Cs₆ScS₄ (P6₃mc, No. 186) by r2SCAN+rVV10 => volume of the unit cell (Z = 2) 861.5 Å³